Computed values

r2SCAN+U predicts that CoGeF₆ (R-3, No. 148) (T = 600 K) has a median phonon mean free path for heat conduction of 9.5 nm, a median vg of heat-carrying phonons of 3.1 km s⁻¹ and a median heat-carrier lifetime of 2.9 ps.
PET-OMat-S (machine-learned potential) gives Sc₅AlN₆ (Cmmm, No. 65) an isotropic shear modulus μ (Hill approximation) of 150.6 GPa, a VRH Young's modulus of 359.9 GPa, a Hill-averaged Poisson ratio of 0.195, a longitudinal acoustic velocity (polycrystalline average) of 9.750 km s⁻¹, an aggregate shear-wave velocity VS of 6.003 km s⁻¹ and a θD^el of 883.6 K.
DFT-PBE gives Cs₂ZnGe₃Se₈ (P2₁2₁2₁, No. 19) a computed band gap of 1.38 eV. When it is measured, the band gap is 2.31 eV (orthorhombic).
vdW-DF-cx gives Ba₄Te₂I₃ (P-3m1, No. 164) a density of 4.95 g/cc, a decomposition energy ΔEd (compound minus competing phases) of 50 meV per atom and a Fermi-level density of states of 0.21 per eV per atom.
PBEsol+U gives dittmarite-type KH₂CoPO₅ a max. atomic spin moment ms of 2.728 μB.
DFT-r2SCAN predicts that La₃Ag₄Sn₂Ge₂ (Immm, No. 71) has a total DOS at the Fermi energy calculated with SOC of 0.25 per eV per atom.
DFT-r2SCAN predicts that Zr4C3O (Cmmm) has a (1/ρ)(dρ/dT) at 300 K of 0.47 % per K, an electrical resistivity at 77 K of 1.1 μΩ-cm, a lowest 8 nm nanowire resistivity among the three axes at 300 K of 25 μΩ-cm, a current-weighted electron mean free path at 300 K of 9.3 nm, a τ_Drude (300 K) of 12 fs and a Wiedemann–Franz electronic thermal conductivity at 300 K of 42 W/m·K.
DFT-r2SCAN gives Nb₂MnSi₂ (C2/m, No. 12) (remark: metallic, and in good metals electrons carry most of the heat) a Pugh's ductility index (B/G) of 1.66, a longitudinal sound velocity of 7.00 km s⁻¹, a sound velocity vT (shear mode) of 4.05 km s⁻¹, a mean acoustic wave velocity of 4.49 km s⁻¹, a Debye temperature (ΘD) of 546 K and a minimum phonon thermal conductivity of 1.4 W/m·K.
DFT-r2SCAN predicts that Sn₅Cd₂Se₃Te₄ (Imm2, No. 44) (remark: doubtful: it includes the strain energy of another functional's geometry) has a ΔHf of -0.34 eV per atom.
DFT-r2SCAN gives Y₃MnPt₁₂ (P4/mmm, No. 123) an Y 4d PDOS per atom integrated over occupied states of 2.2, an EF-referenced center of mass of the occupied Y 4d partial DOS of -3.40 eV, a Mn 3d PDOS per atom integrated over occupied states of 5.4, an EF-referenced center of mass of the occupied Mn 3d partial DOS of -2.86 eV, a Pt 5d PDOS per atom integrated over occupied states of 9.0 and an EF-referenced center of mass of the occupied Pt 5d partial DOS of -3.11 eV.
DFT-HSE06 predicts that LaAl₂Sb (P4/mmm, No. 123) (using the LaSn₂Sb cell parameters) has a computed band gap of 0.00 eV.
DFT-r2SCAN gives dilute-limit W incorporation in Hf₅Ge₃ (P6₃/mcm, No. 193) (remark: it replaces Hf) a ΔH_soln (at solute saturation) of 0.48 eV and a solute relaxation volume of -7.1 Å³ per solute atom.